crystalline IrNi on amorphous Al2O3 with 4.5 O/nm² between them / r²SCAN with HSE06 band edges (remark: a learned potential made the glass; doubtful) / p-SBH 2.767 eV
AlPt on amorphous SiO2 / r²SCAN with HSE06 band edges (remark: a learned potential made the glass; doubtful) / p-SBH 5.29 eV
amorphous Al0.9Be0.1O0.88N0.38 on GaN / r²SCAN with hybrid band edges (remark: a learned potential made the glass) / ΔE$_v$ (GaN relative to Al$_{0.9}$Be$_{0.1}$O$_{0.88}$N$_{0.38}$) 0.438 eV
a-HfO$_2$ covered by crystalline Nb$_3$Re, with 4.5 O/nm² at the interface / r²SCAN with HSE06 band edges (remark: a learned potential made the glass; doubtful) / p-SBH 3.938 eV
Sc3Pt on amorphous SiO2 / r²SCAN with HSE06 band edges (remark: a learned potential made the glass; doubtful) / p-SBH 5.978 eV
CoGa$_3$ on Cd$_2$SeTe(001) / r²SCAN with HSE06 band edges (remark: this method failed its lab check) / p-SBH 1.34 eV
a-SiO$_2$ covered by Pt$_3$Ru / r²SCAN with HSE06 band edges (remark: a learned potential made the glass; doubtful) / p-SBH 4.208 eV
a-Al$_2$O$_3$ covered by crystalline Ta$_3$Pt, with 2 O/nm² at the interface / r²SCAN with HSE06 band edges (remark: a learned potential made the glass; doubtful) / p-SBH 4.175 eV